Calculated properties

| crystal | symmetry | method | result |
|---|---|---|---|
| quartz-type boron phosphate | P3121 | PBE+D3 | volume of the unit cell 175.5 Å³; number of formula units Z 3 |
| cubic In3GaBi4 | P-43m | BEEF-vdW | cell volume 318.8 Å³; number of formula units Z 1 |
| KSrP | Pnma | r²SCAN+rVV10 | cell volume V (12 atoms) 376.1 Å³; volume per atom 31.34 Å³ |
| monoclinic RbNaZnS2 | C2/c | PET-OMat-S+D3(BJ) (machine-learned potential) | cell volume 497.6 Å³; number of formula units Z 4; volume per atom 24.88 Å³ |
| monoclinic CsRb2TcCl8 | P2/m | r²SCAN+rVV10 | unit cell volume 346.9 Å³; number of formula units Z 1 |
| trigonal Zn8S5Se3 | P3m1 | MACE-MPA-0 (machine-learned potential) | conventional cell volume (16 atoms) 344.3 Å³ |
| monoclinic ZrS2Br2 | C2/m | r²SCAN+rVV10 | unit cell volume 526.6 Å³; number of formula units Z 4 |
| trigonal RbY(SeO4)2 | P-3m1 | r²SCAN+rVV10 | volume of the conventional unit cell 215.5 Å³; number of formula units Z 1 |
| orthorhombic MoGe | Cmcm | AM05 | unit cell volume 120.6 Å³; number of formula units Z 4; volume per atom 15.07 Å³ |
| monoclinic Th2Mn2C3 | C2/m | DFT (r2SCAN) | volume of the conventional unit cell 208.2 Å³; number of formula units Z 2 |
| tetragonal Ga2BC2 | I4/mmm | DFT-PBEsol | cell volume V 108.8 Å³; number of formula units Z 2 |
| rhombohedral Cd2SnGeO6 | R3 | MACE-MPA-0 (machine-learned potential) | unit-cell volume (hexagonal axes) 380.6 Å³; number of formula units Z 3 |